Calculated properties

Crystal; Method; Remark; Result
β-In0.5Ga1.5O3/β-Al0.25In0.5Ga1.25O3 on β-Al0.25In0.5Ga1.25O3(010); a dielectric-dependent hybrid + SOC; this method failed a lab check: barrier for holes; VBM of β-In₀.₅Ga₁.₅O₃ relative to β-Al₀.₂₅In₀.₅Ga₁.₂₅O₃ -0.065 eV
β-(Al0.25Ga0.75)2O3/β-Al0.25In0.25Ga1.5O3 heterojunction, strained to β-(Al0.25Ga0.75)2O3 (010); a dielectric-dependent hybrid + SOC; this method failed a lab check: barrier for holes; VBM of β-(Al0.25Ga0.75)2O3 relative to β-Al0.25In0.25Ga1.5O3 -0.003 eV
SrZr₀.₂₅Sn₀.₇₅O₃/LaGa₀.₂₅Sc₀.₇₅O₃ heterojunction, strained to LaGa₀.₂₅Sc₀.₇₅O₃ (001); a dielectric-dependent hybrid + SOC; -; "VBM of SrZr₀.₂₅Sn₀.₇₅O₃ relative to LaGa₀.₂₅Sc₀.₇₅O₃ -0.611 eV; calculated bandgap of SrZr₀.₂₅Sn₀.₇₅O₃ 5.505 eV; calculated bandgap of LaGa₀.₂₅Sc₀.₇₅O₃ 6.390 eV"
NaTa₀.₅Nb₀.₅O₃/K₀.₅Na₀.₅NbO₃ heterojunction, strained to SrTiO₃ (001); a dielectric-dependent hybrid + SOC; -; "VBM of NaTa₀.₅Nb₀.₅O₃ relative to K₀.₅Na₀.₅NbO₃ -0.227 eV; calculated bandgap of NaTa₀.₅Nb₀.₅O₃ 3.915 eV; calculated bandgap of K₀.₅Na₀.₅NbO₃ 3.110 eV"
PbTiO₃/NaSbO₃ heterojunction, strained to NaSbO₃ (001); a dielectric-dependent hybrid + SOC; -; "VBM of PbTiO₃ relative to NaSbO₃ 2.34 eV; calculated bandgap of PbTiO₃ 2.22 eV; calculated bandgap of NaSbO₃ 3.82 eV"
Ca0.5Pb0.5TiO3/LaAl0.25Sc0.75O3 on Ca0.5Pb0.5TiO3(001); a dielectric-dependent hybrid + SOC; -; "VBM of Ca₀.₅Pb₀.₅TiO₃ relative to LaAl₀.₂₅Sc₀.₇₅O₃ 1.440 eV; calculated bandgap of Ca₀.₅Pb₀.₅TiO₃ 2.221 eV; calculated bandgap of LaAl₀.₂₅Sc₀.₇₅O₃ 6.263 eV"
MgS/GaAs on Ge(110); HSE06 + SOC; -; "VBM of MgS relative to GaAs -2.69 eV; calculated bandgap of MgS 4.53 eV; calculated bandgap of GaAs 1.31 eV"
Ba₀.₅Pb₀.₅HfO₃/PbSnO₃ heterojunction, strained to LaInO₃ (001); a dielectric-dependent hybrid + SOC; -; "VBM of Ba₀.₅Pb₀.₅HfO₃ relative to PbSnO₃ 0.00715 eV; calculated bandgap of Ba₀.₅Pb₀.₅HfO₃ 4.45 eV; calculated bandgap of PbSnO₃ 2.99 eV"
LaGaO₃/SrHf₀.₂₅Ge₀.₇₅O₃ heterojunction, strained to SrHf₀.₂₅Ge₀.₇₅O₃ (001); a dielectric-dependent hybrid + SOC; -; "VBM of LaGaO₃ relative to SrHf₀.₂₅Ge₀.₇₅O₃ -0.003 eV; calculated bandgap of LaGaO₃ 5.922 eV; calculated bandgap of SrHf₀.₂₅Ge₀.₇₅O₃ 4.681 eV"
Hg₀.₁₈₇₅Zn₀.₇₅Cd₀.₀₆₂₅Te/InGaSb (In fraction 0.3125) heterojunction, strained to GaSb (110); HSE06 + SOC; -; "VBM of Hg₀.₁₈₇₅Zn₀.₇₅Cd₀.₀₆₂₅Te relative to In₀.₃₁₂₅Ga₀.₆₈₇₅Sb -0.625 eV; calculated bandgap of Hg₀.₁₈₇₅Zn₀.₇₅Cd₀.₀₆₂₅Te 1.38 eV; calculated bandgap of In₀.₃₁₂₅Ga₀.₆₈₇₅Sb 0.406 eV"
β-Ga2O3/β-AlGaO3 on β-Ga2O3(001); a dielectric-dependent hybrid + SOC; this method failed a lab check: barrier for holes; VBM of β-Ga₂O₃ relative to β-AlGaO₃ 0.140 eV
In₀.₂₅Al₀.₇₅As₀.₃₁₂₅P₀.₆₈₇₅/Ge heterojunction, strained to Ge (110); HSE06 + SOC; -; "VBM of In₀.₂₅Al₀.₇₅As₀.₃₁₂₅P₀.₆₈₇₅ relative to Ge -1.291 eV; calculated bandgap of In₀.₂₅Al₀.₇₅As₀.₃₁₂₅P₀.₆₈₇₅ 2.070 eV; calculated bandgap of Ge 0.716 eV"
In₀.₅₆₂₅Al₀.₄₃₇₅As₀.₃₁₂₅Sb₀.₆₈₇₅/In₀.₂₅Al₀.₇₅As₀.₁₂₅Sb₀.₈₇₅ heterojunction, strained to GaSb (001); HSE06 + SOC; -; "VBM of In₀.₅₆₂₅Al₀.₄₃₇₅As₀.₃₁₂₅Sb₀.₆₈₇₅ relative to In₀.₂₅Al₀.₇₅As₀.₁₂₅Sb₀.₈₇₅ 0.080 eV; calculated bandgap of In₀.₅₆₂₅Al₀.₄₃₇₅As₀.₃₁₂₅Sb₀.₆₈₇₅ 0.783 eV; calculated bandgap of In₀.₂₅Al₀.₇₅As₀.₁₂₅Sb₀.₈₇₅ 1.375 eV"
SrSn₀.₇₅Ti₀.₂₅O₃/PbZrO₃ heterojunction, strained to Sr₀.₅Ca₀.₅Hf₀.₂₅Sn₀.₇₅O₃ (001); a dielectric-dependent hybrid + SOC; -; "VBM of SrSn₀.₇₅Ti₀.₂₅O₃ relative to PbZrO₃ -1.238 eV; calculated bandgap of SrSn₀.₇₅Ti₀.₂₅O₃ 5.166 eV; calculated bandgap of PbZrO₃ 3.286 eV"
GaPSb (Sb fraction 0.25)/AlGaAs (Al fraction 0.625) heterojunction, strained to Al₀.₆₂₅Ga₀.₃₇₅As (001); HSE06 + SOC; -; "VBM of GaP₀.₇₅Sb₀.₂₅ relative to Al₀.₆₂₅Ga₀.₃₇₅As 0.441 eV; calculated bandgap of GaP₀.₇₅Sb₀.₂₅ 1.449 eV; calculated bandgap of Al₀.₆₂₅Ga₀.₃₇₅As 1.969 eV"